Simulation summary

We ran r²SCAN+rVV10 on monoclinic As4Sn2Sr3 [C2/c] and found that its compression modulus is 43 GPa.